Simulation summary

Crystal & Space group & Functional & Result \\
\hline
Cd$_{3}$Li & P6$_{3}$/mmc & r²SCAN & unit cell volume 156.8 Å³; number of formula units Z 2 \\
RuZn$_{2}$ & P4/mmm & HSE & unit cell volume (3 atoms) 51.65 Å³ \\
Mo$_{3}$Ta & Cmmm & DFT-LDA & unit cell volume (8 atoms) 124.8 Å³ \\
carborundum (SiC) & Pm & GGA-PBE & unit cell volume 84.47 Å³; number of atoms in the cell 8 \\
BaRh$_{2}$Sb$_{2}$ & I4/mmm & HSE & unit cell volume (10 atoms) 245.0 Å³ \\
NbW$_{5}$ & Cmmm & rev-vdW-DF2 & unit cell volume 194.0 Å³; number of formula units Z 2 \\
Np$_{2}$Te$_{5}$ & P4$_{2}$/nmc & GGA-PBEsol & unit cell volume 386.2 Å³; number of formula units Z 2; volume per atom 27.58 Å³ \\
germanium(IV) oxide (GeO$_{2}$) & Ibam & r²SCAN & unit cell volume 526.4 Å³; number of formula units Z 12 \\